Simulation summary

C<sub>9</sub>H<sub>18</sub>CoN<sub>3</sub>OS<sub>2</sub> [P-1, #2] by r2SCAN+rVV10 -> electron mass (along a) 6.7 m_e
ScWReO<sub>8</sub> [P3m1, #156] by r2SCAN+rVV10 -> electron mass (in the ab plane) 1.8 m_e, electron mass (along c) 39 m_e
LiCaBiCl<sub>6</sub> [P-31c, #163] by r2SCAN+rVV10 -> electron mass (in the ab plane) 1.6 m_e
Cs<sub>2</sub>GdYS<sub>4</sub> [P-3m1, #164] by r2SCAN+rVV10 -> electron mass (in the ab plane) 0.55 m_e, electron mass (along c) 0.58 m_e